Calculated properties

Pb7STe6 in R-3m by PET-OMAD-S (machine-learned potential) -> ΔH_f -0.39 eV/atom